r2SCAN+rVV10 gives the (001) surface of Zn$_3$K$_2$Se$_4$ [Ibam, #72] a surface ionization energy of 3.09 eV.
r²SCAN predicts that the (101) surface of Fe$_2$BaS$_3$ [Pm, #6] (outermost layer S, subsurface Fe, from the bulk band edges) has a surface ionization energy of 6.00 eV.
HSE predicts that the (100) surface of Hg2Zn3Se5 [Imm2] (8.2 Å film) has a surface ionization energy of 6.13 eV.
r²SCAN gives the (010) surface of NbSr$_2$N$_3$ [C2/c, #15] (outermost layer 2 Sr, subsurface 2 N, from the bulk band edges) a surface ionization energy of 2.53 eV.
r²SCAN gives the (0001) surface of V$_2$Tl$_4$O$_7$ [P-3m1, #164] (outermost layer Tl, subsurface 3 O, from the bulk band edges) a surface ionization energy of 5.25 eV.
r2SCAN+rVV10 predicts that the (001) surface of TaSr$_3$Sb$_3$O [Pnma, #62] has a surface ionization energy of 4.25 eV.
r²SCAN predicts that the (110) surface of Cd$_2$OS [Cmc2$_1$, #36] (slab thickness = 3.5 Å) has a surface ionization energy of 6.07 eV.
r²SCAN predicts that the (100) surface of ordered Sc$_2$Se$_{0.5}$S$_{2.5}$ [C2/m, #12] (outermost layer Sc, subsurface 2 S, from the bulk band edges) has a surface ionization energy of 5.59 eV.
r²SCAN predicts that the (101) surface of AgLaOS [P4/nmm, #129] (outermost layer S, subsurface AgO, from the bulk band edges) has a surface ionization energy of 5.41 eV.
r²SCAN predicts that the (021) surface of ordered In$_{0.125}$Al$_{0.875}$N [Cm, #8] (outermost layer InAl$_3$N$_4$, subsurface N, from the bulk band edges) has a surface ionization energy of 5.68 eV.
HSE predicts that the (100) surface plane of barium dysprosium nickel oxide (BaDy2NiO5) [#71] (BaDy2NiO5 termination above BaDy2NiO5, from the bulk band edges) (remark: 4f levels left out) has a surface ionization energy of 4.54 eV.
HSE gives the (001) surface of CuC$_4$N$_2$H$_4$Cl$_2$ [C2/m, #12] (outermost layer Cl, subsurface 2 H, from the bulk band edges) a surface ionization energy of 8.07 eV.